DFT results

| Compound | Theory | Work per unit area to separate the interface into two free surfaces [J/m2] | Shortest interatomic distance across the interface [angstrom] | Contact potential difference [eV] |
|---|---|---|---|---|
| Pm-3n W(111) on I4/mcm Co2B(110) | r2SCAN+rVV10 | 6.53 | 2.36 | -0.322 |